According to r²SCAN, Nb1 O8 Sc1 Si2 in #119 (T/K = 600) has a phonon frequency at which cumulative κ_lat reaches 50% of the total of 118 cm-1 and a phonon frequency at which cumulative κ_lat reaches 90% of the total of 347 cm-1.

At the r²SCAN level, Cu11 Mg4 O15 in #6 shows an effective mass of holes in the b direction of 1.1 m_e.

According to revTPSS, Co1 Ni2 Sc4 in #166 has a net magnetic moment μ of 0.0 Bohr magnetons per atom.

According to r²SCAN, Ba1 Co4 P4 Y1 in #123 has a mean atomic volume of 16 A^3/atom.